| formula | space group | system | functional | remark | result |
|---|---|---|---|---|---|
| monoclinic AuClCs₃I₂K | Pm, #6 | lattice parameters set to Cs₃RbAuI₂Cl values | AK13 | - | average electronic part of the relative permittivity 2.449; polarization-averaged long-wavelength refractive index 1.565 |
| tetragonal Ca₂NaOP | P4/mmm, #123 | - | GGA-PBEsol | doubtful | average electronic part of the relative permittivity 7.496; polarization-averaged long-wavelength refractive index 2.738 |
| orthorhombic Ga₅N₃O₃ | Pmm2, #25 | - | r²SCAN | - | average electronic part of the relative permittivity 4.281; polarization-averaged long-wavelength refractive index 2.069 |
| rhombohedral Mg₂NbO₆Y | R3, #146 | - | r2SCAN+D3(BJ) | - | average electronic part of the relative permittivity 4.029; polarization-averaged long-wavelength refractive index 2.007; Δn (ne − no) -0.047 |
| CaZnSSe | P-4m2 | - | N12 | - | average electronic part of the relative permittivity 4.985; polarization-averaged long-wavelength refractive index 2.233; Δn (ne − no) -0.028 |
| orthorhombic B₂NP | Pmc2₁, #26 | - | GGA-PBEsol | doubtful | average electronic part of the relative permittivity 9.563; polarization-averaged long-wavelength refractive index 3.092 |
| triclinic Ge₃In₂K₂O₁₂Si | P1, #1 | - | r2SCAN+D3(BJ) | - | average electronic part of the relative permittivity 3.185; polarization-averaged long-wavelength refractive index 1.785 |
| TeSeO6 | R-3 | +2.4% uniaxial strain along [0001] | GGA-PBEsol | doubtful | average electronic part of the relative permittivity 6.604; polarization-averaged long-wavelength refractive index 2.570 |
| monoclinic Ag₂As₂BrH₆I | Pm, #6 | - | AM05 | - | average electronic part of the relative permittivity 4.194; polarization-averaged long-wavelength refractive index 2.048 |
| PbSnS3 | Cmcm | - | GGA-PBEsol | doubtful | average electronic part of the relative permittivity 12.53; polarization-averaged long-wavelength refractive index 3.539 |
| monoclinic CdK₂S₄Th | P2/m, #10 | - | EV93 | - | average electronic part of the relative permittivity 4.601; polarization-averaged long-wavelength refractive index 2.145 |
| monoclinic CaCl₄K₂ | C2/m, #12 | +2% biaxial strain in (010), no Poisson relaxation | EV93 | - | average electronic part of the relative permittivity 2.381; polarization-averaged long-wavelength refractive index 1.543 |